Calculations on In5Si2 in Cmcm, orthorhombic with r2SCAN meta-GGA yield a magnetic moment of 0.00 μB/formula unit.

Calculations on LuMoC2 in P6_3/mmc, hexagonal with DFT (PBEsol) yield a magnetic moment of 0.00 μB/formula unit.

With r2SCAN meta-GGA, we obtain for FePt2 in I41/amd a total magnetic moment per formula unit of 4.02 μB.

With r²SCAN+rVV10, we obtain for ScHf2Sb in I-4 a total spin moment of 0.00 μB/formula unit.

With r2SCAN meta-GGA, we obtain for CoReO4Br in R3m, rhombohedral (remark: the magnetic order is undecided) a net magnetic moment of 0.00 μB/formula unit.

With DFT (PBEsol), we obtain for EuAgAl3 in I4mm, tetragonal (remark: another spin order may be lower) a total spin moment of 6.87 μB/formula unit.

Calculations on Ti6VMnC8 in P2/m, monoclinic with r2SCAN meta-GGA yield a magnetic moment per formula unit of 0.00 μB.

Calculations on FePd3 in R-3m, rhombohedral with rSCAN yield a total magnetic moment per formula unit of 4.43 μB.

Calculations on Sn5Te6 in C2/m, monoclinic with r²SCAN+rVV10 yield a magnetic moment of 0.00 μB/formula unit.

With LAK, we obtain for corundum V2O3 in R-3c (remark: not the ground state) a total spin moment per formula unit of 0.00 μB.

With r2SCAN meta-GGA, we obtain for Ca2PbN in Cmcm, orthorhombic a net moment of 0.00 μB per formula unit.

Calculations on Sc4ZrN4 in I4/m with r²SCAN+rVV10 yield a magnetic moment of 0.00 μB/formula unit.

With DFT (PBEsol), we obtain for RbKMnF4 in I4mm, tetragonal (remark: other calculations of this phase find no net moment) a magnetic moment of 5.00 μB/formula unit.

Calculations on Ce2PdGe in P2_1/m, monoclinic with r2SCAN meta-GGA (remark: another spin order may be lower) yield a total spin moment of 2.21 μB/formula unit.

With r2SCAN meta-GGA, we obtain for GdVO4 in I4_1/amd, tetragonal a magnetic moment per formula unit of 0.00 μB.

With r2SCAN meta-GGA, we obtain for Ca4Al6O12Te in I-43m, cubic a magnetic moment of 0.00 μB/formula unit.